DFT results

Mo2InGaO6 [Pm] was studied in DFT-r2SCAN, where its conventional cell volume equals 129.3 Å³ and its number of atoms in the cell equals 10.
Within SCAN+rVV10, TiIr2Zn [P4/mmm] is found to have a conventional cell volume of 54.73 Å³, a number of formula units Z of 1 and a volume per atom of 13.68 Å³.
Within DFT-PBEsol, triclinic GaInSbAs [P1, no. 1] is found to have a conventional cell volume of 113.6 Å³ and a number of atoms in the cell of 4.
Within BEEF-vdW, hexagonal MoReSi [P-62m, no. 189] is found to have a conventional cell volume (9 atoms) of 129.0 Å³.
triclinic P2Te2SeS [P-1, no. 2] was studied in DFT-r2SCAN, where its conventional cell volume equals 349.6 Å³ and its number of formula units Z equals 2.
Within DFT-r2SCAN, tetragonal CaLa4N4 [I4/m, no. 87] is found to have a conventional cell volume of 366.1 Å³ and a number of atoms in the cell of 18.
Within MACE-MPA-0 (machine-learned potential), orthorhombic Ti3GeO8 [Imm2, no. 44] is found to have a conventional cell volume of 287.4 Å³ and a number of formula units Z of 2.
Within DFT-PBEsol, orthorhombic strontium pyrotantalate [Cmcm, no. 63] is found to have a conventional cell volume of 610.8 Å³, a number of formula units Z of 4 and a volume per atom of 13.88 Å³.
tetragonal SrTaO3 [P4/mbm, no. 127] was studied in DFT-HSE06, where its conventional cell volume equals 130.1 Å³ and its number of formula units Z equals 2.
Within r2SCAN+rVV10, orthorhombic K3TeSe2Cl [Amm2, no. 38] is found to have a conventional cell volume of 457.2 Å³ and a number of atoms in the cell of 14.
Within r2SCAN+rVV10, tetragonal RbCuBr2 [P4_2/m, no. 84] is found to have a conventional cell volume of 302.6 Å³ and a number of atoms in the cell of 8.
B11 TiCu was studied in DFT-PBEsol, where its conventional cell volume (4 atoms) equals 55.31 Å³.